DFT results

compound & symmetry & case & theory & result \\
\hline
ScTiAl6 & Fm-3m & - & PBEsol+DMFT & electronic specific heat coefficient 7.136 mJ/(mol K²) \\
Fe3B & I-42m & +1.5% biaxial strain in the (001) plane & PBEsol+DMFT & electronic specific heat coefficient 48.40 mJ/(mol K²) \\
Cu2SiSe2S & #36 & - & r2SCAN, quasi-harmonic to first order, at constant pressure, with the electrons' part, if any & r2SCAN-calculated heat capacity Cp at 300 K 138.6 J/(mol K) \\
Fe2NiPd9 & #123 & - & r2SCAN meta-GGA & E above hull 38 meV atom⁻¹; cohesive energy E_c 4.34 eV per atom; D(E_F) 0.77 per eV per atom; unrenormalized Sommerfeld coefficient γ_0 21.7 mJ/(mol K²); volumetric mass density 10.94 g/cc \\